First-principles data

crystal; space group; system; functional; remark; result
Pt (110)/Y2S3 (10-1); -; -; r2SCAN+rVV10; -; "shortest interatomic distance across the interface 2.30 Å; interfacial dipole energy 0.823 eV"
Fe3CoAl4; I4/mmm; double counting: fixed, bands: pbesol, kelvin: 600; PBEsol+DMFT at 600 K with a fixed double counting; -; magnetic-ion share of the DMFT DOS at the gap edge where that share is smaller (0 if gapless or if a wide band sets the gap) 0.00 %
SiO2; I-42d; B on Si's site, in the growth that favours it most; r2SCAN with HSE06 band edges; further charges may be stable; defect formation energy with E_F halfway between the VBM and CBM 1.07 eV
Au2SiSe3; Cmc21; -; r2SCAN; -; cell volume per atom 27 Å3/atom
Nb2VO5; Cmcm; -; r2SCAN+U; -; "theoretical density 5.86 g/cm3; formation energy ΔE_cp relative to the most competing phases 243 meV/atom; N(E_F) 0.27 per eV per atom"
W2O5; P2/m; -; HSE06; -; computed E_gap 0.0 eV
MgLa2GeO6; R-3; Cd atom occupying a Mg lattice site, 1 in 4; r2SCAN+rVV10; -; substitution energy E_sub 4.6 eV
CsTm(SeO3)Cl2; P21/c; -; r2SCAN; -; "shear elastic modulus 13.7 GPa; elastic modulus (E) 35.3 GPa; Poisson's ratio ν 0.29; theoretical density 4.20 g/cm3; K 21.0 GPa; elastic anisotropy index Aᵁ 5.7"
Ag4I2BrCl; I-42m; -; r2SCAN+rVV10; -; ΔH_f -0.4 eV per atom
Pb3CdS2Se2; R3m; -; PET-OMAD-S (machine-learned potential); -; "VRH shear modulus G 19.92 GPa; VRH Young's modulus 53.37 GPa; elastic tensor component C11 76.19 GPa; elastic tensor component C12 40.68 GPa; elastic tensor component C13 47.02 GPa; elastic tensor component C33 77.54 GPa"
Ba2AuO2I; R-3m; -; r2SCAN; -; "lowest q = 0 optical phonon frequency ν_opt (minus sign if imaginary) 41.20 cm⁻¹; mean phonon thermal conductivity κ_ph at a temperature of 300 K 2.990 W m-1 K-1; lattice thermal conductivity perpendicular to the c axis at 300 K 3.252 W m-1 K-1; lattice contribution to the c-axis thermal conductivity at 300 K 2.468 W m-1 K-1; average lattice thermal conductivity of the isotopically pure crystal at 300 K 2.996 W m-1 K-1"
LiCu2P; P-3m1; -; LDA; -; magnetic moment 0.0 μ_B/atom